First-principles data

Ca3Ni2O7 (Cmc2_1, no. 36) was studied in r2SCAN+U, where its magnetic moment equals 0.00 μB/formula unit.

Within DFT-PBEsol, MnNiB2P2 (Pm, no. 6) (remark: another spin order may be lower) is found to have a magnetic moment of 1.88 μB/formula unit.

Within DFT (r2SCAN), scheelite-type sodium metaperiodate is found to have a magnetic moment of 0.00 μB/formula unit.

MoGaOF2 (P4/mmm, no. 123) was studied in DFT (r2SCAN) (remark: doubtful; another spin order may be lower), where its magnetic moment equals 1.16 μB/formula unit.